{"formula": "Na2LiMgB6C6", "sg": "Cm, No. 8", "xc": "r²SCAN", "spread of the superconducting gap over the Fermi surface in r2SCAN [%]": 181, "coherence length without defects in r2SCAN [nm]": 9, "London penetration depth without defects in r2SCAN [nm]": 86, "product of λ and the phonons' mean square energy in r2SCAN [meV²]": 5410, "logarithmic mean energy of the phonons that couple in r2SCAN [meV]": 59.0}